* Al$_{2}$CuCoAg$_{2}$Ti$_{2}$ (space group P$\bar{4}$m2, no. 115): PBEsol polycrystalline Young's modulus (Hill) 99.51 GPa, C$_{11}$ 226.2 GPa, C$_{12}$ 76.25 GPa, C$_{13}$ 136.6 GPa, C$_{33}$ 165.0 GPa, C$_{44}$ 68.76 GPa